First-principles data

Calculations on RbSrCO3F in P-6m2 with r2SCAN yield a magnetization M of 0.0 μB/atom.